We ran harmonic phonons (r²SCAN+U, with PBEsol+U's Born charges) on rhombohedral FeF$_{3}$ and found that its lowest optical phonon at Γ (negative if imaginary) by r2SCAN+U is 110 cm⁻¹, its highest phonon at Γ without the LO shift by r2SCAN+U is 634 cm⁻¹, its lowest phonon among the waves that double the cell (negative if imaginary) by r2SCAN+U is 71 cm⁻¹, its most imaginary phonon (negative, or 0 if there is none) by r2SCAN+U is 0 cm⁻¹, its top of the phonon spectrum by r2SCAN+U is 661 cm⁻¹ and its mean phonon frequency by r2SCAN+U is 294 cm⁻¹.